columbite-type SnO2
functional: r2SCAN
BTE-calculated LTC along the a axis at 300 K using r2SCAN: 26.93 W/mK
κ_lat,b (300 K, BTE, r2SCAN): 24.56 W/mK
c-axis phonon thermal conductivity κ_ph at T = 300 K (Boltzmann transport equation, r²SCAN meta-GGA): 31.05 W/mK
phonon mean free path at 50% cumulative lattice thermal conductivity at 300 K (BTE, r2SCAN): 93.8 nm
average LTC at 300 K excluding isotope scattering, from r2SCAN Boltzmann transport calculations: 28.58 W/mK
four-phonon contribution to the total scattering rate of heat-carrying phonons at 300 K (BTE, r2SCAN): 2.4 %
experimental value: SnO2 (rutile, P42/mnm): thermal conductivity 55 W/(m K) (in the basal plane); SnO2 (tetragonal, P42/mnm): thermal conductivity 51.4 W/(m K) (single crystal, along c, 298 K, laser flash)

GaPSe4 (P-42c)
functional: r²SCAN+rVV10
BTE-calculated LTC along the a axis at 300 K using r2SCAN: 2.39 W/mK
κ_lat,b (300 K, BTE, r2SCAN): 2.39 W/mK
c-axis phonon thermal conductivity κ_ph at T = 300 K (Boltzmann transport equation, r²SCAN meta-GGA): 0.59 W/mK
phonon mean free path at 50% cumulative lattice thermal conductivity at 300 K (BTE, r2SCAN): 9.6 nm
average LTC at 300 K excluding isotope scattering, from r2SCAN Boltzmann transport calculations: 1.86 W/mK
four-phonon contribution to the total scattering rate of heat-carrying phonons at 300 K (BTE, r2SCAN): 14.0 %

In4CdAs4Se (R3m)
functional: r²SCAN+rVV10
BTE-calculated LTC along the a axis at 300 K using r2SCAN: 10.49 W/mK
κ_lat,b (300 K, BTE, r2SCAN): 10.49 W/mK
c-axis phonon thermal conductivity κ_ph at T = 300 K (Boltzmann transport equation, r²SCAN meta-GGA): 7.99 W/mK
phonon mean free path at 50% cumulative lattice thermal conductivity at 300 K (BTE, r2SCAN): 172.2 nm
average LTC at 300 K excluding isotope scattering, from r2SCAN Boltzmann transport calculations: 9.72 W/mK
four-phonon contribution to the total scattering rate of heat-carrying phonons at 300 K (BTE, r2SCAN): 24.0 %

NdBO3 (P-1)
functional: r2SCAN
BTE-calculated LTC along the a axis at 300 K using r2SCAN: 2.94 W/mK
κ_lat,b (300 K, BTE, r2SCAN): 2.78 W/mK
c-axis phonon thermal conductivity κ_ph at T = 300 K (Boltzmann transport equation, r²SCAN meta-GGA): 3.02 W/mK
phonon mean free path at 50% cumulative lattice thermal conductivity at 300 K (BTE, r2SCAN): 17.6 nm
average LTC at 300 K excluding isotope scattering, from r2SCAN Boltzmann transport calculations: 2.75 W/mK
four-phonon contribution to the total scattering rate of heat-carrying phonons at 300 K (BTE, r2SCAN): 14.1 %

BeGeP2 (I-42d)
functional: r²SCAN+rVV10
BTE-calculated LTC along the a axis at 300 K using r2SCAN: 65.93 W/mK
κ_lat,b (300 K, BTE, r2SCAN): 65.93 W/mK
c-axis phonon thermal conductivity κ_ph at T = 300 K (Boltzmann transport equation, r²SCAN meta-GGA): 68.85 W/mK
phonon mean free path at 50% cumulative lattice thermal conductivity at 300 K (BTE, r2SCAN): 514.0 nm
average LTC at 300 K excluding isotope scattering, from r2SCAN Boltzmann transport calculations: 80.20 W/mK
four-phonon contribution to the total scattering rate of heat-carrying phonons at 300 K (BTE, r2SCAN): 5.4 %

Bi2Ba2Te5 (P-3m1)
functional: r²SCAN+rVV10
BTE-calculated LTC along the a axis at 300 K using r2SCAN: 1.62 W/mK
κ_lat,b (300 K, BTE, r2SCAN): 1.62 W/mK
c-axis phonon thermal conductivity κ_ph at T = 300 K (Boltzmann transport equation, r²SCAN meta-GGA): 0.79 W/mK
phonon mean free path at 50% cumulative lattice thermal conductivity at 300 K (BTE, r2SCAN): 16.2 nm
average LTC at 300 K excluding isotope scattering, from r2SCAN Boltzmann transport calculations: 1.35 W/mK
four-phonon contribution to the total scattering rate of heat-carrying phonons at 300 K (BTE, r2SCAN): 9.1 %

PoSe2 (C2/m)
functional: r²SCAN+rVV10
BTE-calculated LTC along the a axis at 300 K using r2SCAN: 1.06 W/mK
κ_lat,b (300 K, BTE, r2SCAN): 3.65 W/mK
c-axis phonon thermal conductivity κ_ph at T = 300 K (Boltzmann transport equation, r²SCAN meta-GGA): 3.48 W/mK
phonon mean free path at 50% cumulative lattice thermal conductivity at 300 K (BTE, r2SCAN): 16.4 nm
average LTC at 300 K excluding isotope scattering, from r2SCAN Boltzmann transport calculations: 2.75 W/mK
four-phonon contribution to the total scattering rate of heat-carrying phonons at 300 K (BTE, r2SCAN): 10.4 %

Be2MgSe3 (Cc)
functional: r2SCAN
BTE-calculated LTC along the a axis at 300 K using r2SCAN: 20.05 W/mK
κ_lat,b (300 K, BTE, r2SCAN): 19.01 W/mK
c-axis phonon thermal conductivity κ_ph at T = 300 K (Boltzmann transport equation, r²SCAN meta-GGA): 19.36 W/mK
phonon mean free path at 50% cumulative lattice thermal conductivity at 300 K (BTE, r2SCAN): 153.5 nm
average LTC at 300 K excluding isotope scattering, from r2SCAN Boltzmann transport calculations: 21.58 W/mK
four-phonon contribution to the total scattering rate of heat-carrying phonons at 300 K (BTE, r2SCAN): 6.2 %